First-principles data

Rh5 Sc2 Si1 (Pbam) by r²SCAN → imaginary dielectric function ε2 (interband only) at 0.5 eV 83, imaginary dielectric function ε2 (interband only) at 0.75 eV 59, imaginary dielectric function ε2 (interband only) at 1 eV 37, imaginary dielectric function ε2 (interband only) at 1.25 eV 19, imaginary dielectric function ε2 (interband only) at 1.5 eV 15, imaginary dielectric function ε2 (interband only) at 2 eV 22
Cu2HfGa (Fm-3m) by r²SCAN → imaginary dielectric function ε2 (interband only) at 3 eV 14, imaginary dielectric function ε2 (interband only) at 5 eV 12
Mg2Rh3Ge (Cmmm) by r²SCAN → imaginary dielectric function ε2 (interband only) at 0.5 eV 28, imaginary dielectric function ε2 (interband only) at 0.75 eV 28, imaginary dielectric function ε2 (interband only) at 1 eV 27, imaginary dielectric function ε2 (interband only) at 1.25 eV 25, imaginary dielectric function ε2 (interband only) at 1.5 eV 24, imaginary dielectric function ε2 (interband only) at 2 eV 18
Au3 Ga4 Ir1 Sr2 (P4̄m2) by r²SCAN → imaginary dielectric function ε2 (interband only) at 3 eV 7.6, imaginary dielectric function ε2 (interband only) at 5 eV 6.3
Mg2Pt4Cu3 (C2/m) by r²SCAN → imaginary dielectric function ε2 (interband only) at 0.5 eV 62, imaginary dielectric function ε2 (interband only) at 0.75 eV 52, imaginary dielectric function ε2 (interband only) at 1 eV 41, imaginary dielectric function ε2 (interband only) at 1.25 eV 31, imaginary dielectric function ε2 (interband only) at 1.5 eV 28, imaginary dielectric function ε2 (interband only) at 2 eV 21
Ga4 Ir5 Zn1 (P4/mmm) by r²SCAN → imaginary dielectric function ε2 (interband only) at 3 eV 13, imaginary dielectric function ε2 (interband only) at 5 eV 6.8
Ga5 Mg4 Ru1 (I4mm) by r²SCAN → imaginary dielectric function ε2 (interband only) at 0.5 eV 28, imaginary dielectric function ε2 (interband only) at 0.75 eV 34, imaginary dielectric function ε2 (interband only) at 1 eV 43, imaginary dielectric function ε2 (interband only) at 1.25 eV 54, imaginary dielectric function ε2 (interband only) at 1.5 eV 49, imaginary dielectric function ε2 (interband only) at 2 eV 31
Ag8 Ba1 In4 (I4/mmm) by r²SCAN → imaginary dielectric function ε2 (interband only) at 0.5 eV 50, imaginary dielectric function ε2 (interband only) at 0.75 eV 38, imaginary dielectric function ε2 (interband only) at 1 eV 37, imaginary dielectric function ε2 (interband only) at 1.25 eV 32, imaginary dielectric function ε2 (interband only) at 1.5 eV 28, imaginary dielectric function ε2 (interband only) at 2 eV 12
As1 N1 Ti3 (Cmcm) by r²SCAN → imaginary dielectric function ε2 (interband only) at 3 eV 12, imaginary dielectric function ε2 (interband only) at 5 eV 12
β-YbAlB₄ by r²SCAN → imaginary dielectric function ε2 (interband only) at 0.5 eV 50, imaginary dielectric function ε2 (interband only) at 0.75 eV 31, imaginary dielectric function ε2 (interband only) at 1 eV 41, imaginary dielectric function ε2 (interband only) at 1.25 eV 26, imaginary dielectric function ε2 (interband only) at 1.5 eV 14, imaginary dielectric function ε2 (interband only) at 2 eV 11
Bi1 Ga1 Sr1 (Pnma) by r2SCAN+rVV10 → imaginary dielectric function ε2 (interband only) at 3 eV 12, imaginary dielectric function ε2 (interband only) at 5 eV 6.3
Au2 Ba1 In1 Zn2 (P3̄m1) by r²SCAN → imaginary dielectric function ε2 (interband only) at 0.5 eV 41, imaginary dielectric function ε2 (interband only) at 0.75 eV 22, imaginary dielectric function ε2 (interband only) at 1 eV 21, imaginary dielectric function ε2 (interband only) at 1.25 eV 20, imaginary dielectric function ε2 (interband only) at 1.5 eV 16, imaginary dielectric function ε2 (interband only) at 2 eV 19
Ir2 Sc1 (P6₃/mmc) by r²SCAN → imaginary dielectric function ε2 (interband only) at 3 eV 18, imaginary dielectric function ε2 (interband only) at 5 eV 9.0
B4 Sc1 Y1 (Immm) by r²SCAN → imaginary dielectric function ε2 (interband only) at 3 eV 9.7, imaginary dielectric function ε2 (interband only) at 5 eV 7.5
Sr3Al2 (Cmmm) by r²SCAN → imaginary dielectric function ε2 (interband only) at 3 eV 4.3, imaginary dielectric function ε2 (interband only) at 5 eV 3.6
Cu2 Ge1 Pd6 (C2/m) by r²SCAN → imaginary dielectric function ε2 (interband only) at 0.5 eV 90, imaginary dielectric function ε2 (interband only) at 0.75 eV 73, imaginary dielectric function ε2 (interband only) at 1 eV 51, imaginary dielectric function ε2 (interband only) at 1.25 eV 42, imaginary dielectric function ε2 (interband only) at 1.5 eV 32, imaginary dielectric function ε2 (interband only) at 2 eV 19